We ran r²SCAN on Cu2ZnSnS4 in I-42m (at 600 K) and found that its phononic part of the thermal conductivity for heat flow along the crystallographic a axis is 4.2 W/m-K, its lattice thermal conductivity κ_l in the b direction is 4.2 W/m-K and its κ_lat (c axis) is 4.0 W/m-K.